BiMg2AlO6 (R3) by r2SCAN => stiffness coefficient c<sub>11</sub> 316 GPa, stiffness coefficient c<sub>12</sub> 115 GPa, stiffness coefficient c<sub>13</sub> 98.4 GPa, stiffness coefficient c<sub>33</sub> 295 GPa, stiffness coefficient c<sub>44</sub> 98.2 GPa, stiffness coefficient c<sub>14</sub> 6.1 GPa
monoclinic Ru<sub>2</sub>La<sub>2</sub>B<sub>2</sub>C (C2/m) by r2SCAN => stiffness coefficient c<sub>44</sub> 29.6 GPa, stiffness coefficient c<sub>55</sub> 51.3 GPa, stiffness coefficient c<sub>66</sub> 52.7 GPa, stiffness coefficient c<sub>15</sub> 7.1 GPa, stiffness coefficient c<sub>25</sub> 10.3 GPa, stiffness coefficient c<sub>35</sub> -6.6 GPa